Computed values

According to DFT (r2SCAN), LaNiRhSnP [P4/nmm] has an absorption of a small sphere in water (400 to 700 nm) of 15 μm²/μm³ and an absorption of a small sphere in water (700 to 1350 nm) of 5.1 μm²/μm³.